formula, space group, case, theory, result
Ba3V1.5Nb0.5O8, R-3m, random mixed crystal, r2SCAN, mixing enthalpy ΔH_mix 2.7 meV per atom; interaction parameter of mixing Ω_mix 0.095 eV per shared site; mass per unit volume 5.21 g/cc; departure of the cell volume from Vegard's law (positive if larger) 0.0 %
C24H28Co2, P-1, -, r²SCAN+rVV10, separation of the two highest valence bands in the VBM spin channel 1.09 eV